DFT results

1. tetragonal TaNbP2O10 (space group P4mm): LAK unit cell volume 169.7 Å³, number of formula units Z 1, volume per atom 12.12 Å³
2. monoclinic Mg2ScGa3O8 (space group Cm): GGA-PBE unit cell volume 317.4 Å³, number of atoms in the cell 28, volume per atom 11.33 Å³
3. Sr2Au2Sn (space group C2/c): r²SCAN cell volume V (Z = 4) 543.8 Å³
4. tetragonal SrRh2P2 (space group I4/mmm): vdW-DF-cx volume of the unit cell (Z = 2) 180.7 Å³
5. tetragonal Sc5Mg2Pd2Ga (space group P4/mbm): r²SCAN unit-cell volume (Z = 2) 426.2 Å³
6. rhombohedral PtSe (space group R3m): SevenNet-0 (machine-learned potential) cell volume V (hexagonal axes) 357.9 Å³, number of atoms in the cell 18
7. tetragonal MgZrIn6 (space group P4/mmm): r²SCAN conventional cell volume 184.1 Å³, number of formula units Z 1, volume per atom 23.01 Å³
8. MgAu3 (space group Pm-3m): r²SCAN unit cell volume (Z = 1) 69.27 Å³
9. monoclinic AgAuS2 (space group C2/m): PBEsol+D3(BJ) conventional cell volume 147.9 Å³, number of formula units Z 2, volume per atom 18.49 Å³
10. Cs2NaTaTe4 (space group I-42m): r2SCAN+rVV10 volume of the unit cell (Z = 2) 649.3 Å³
11. LaCo2C2 (space group P4/mbm): r²SCAN unit cell volume (10 atoms) 149.4 Å³
12. Sr4IrZn3 (space group Pmm2): r²SCAN unit cell volume (8 atoms) 236.1 Å³
13. Mo4Pt3Cu (space group Cmm2): GGA-PBEsol unit-cell volume 232.7 Å³, number of atoms in the cell 16
14. Sc3Al17N17 (space group P3m1): r²SCAN unit cell volume 422.5 Å³, number of atoms in the cell 37
15. orthorhombic EuPdPt (space group Imma): r²SCAN unit-cell volume (12 atoms) 232.7 Å³
16. orthorhombic CuAg3In3Sn (space group Pmm2): PET-OMat-S (machine-learned potential) volume of the conventional unit cell 168.9 Å³, number of formula units Z 1
17. monoclinic GaTi2SiN5 (space group P21/m): r²SCAN volume of the conventional unit cell (Z = 2) 189.4 Å³, volume per atom 10.52 Å³
18. Ti (space group P6/mmm): spline MEAM (force field) unit cell volume 51.72 Å³, number of atoms in the cell 3, volume per atom 17.24 Å³
19. β-Cu2V2O7 (space group C2/c): r2SCAN+U+rVV10 unit-cell volume 578.6 Å³, number of formula units Z 4
20. orthorhombic HfSnO4 (space group Cmmm): GGA-PBEsol unit-cell volume 147.7 Å³, number of formula units Z 2, volume per atom 12.31 Å³
21. C15 ScCo2: GGA-PBEsol conventional cell volume 311.1 Å³, number of formula units Z 8, volume per atom 12.96 Å³
22. triclinic NaLuAu2Cl6 (space group P-1): r²SCAN unit-cell volume 271.8 Å³, number of formula units Z 1
23. TiBe2C2 (space group P-3m1): r2SCAN+rVV10 cell volume 40.55 Å³, number of formula units Z 1
24. orthorhombic Ti2NbVSi4 (space group Pmmm): r²SCAN volume of the unit cell 115.0 Å³, number of atoms in the cell 8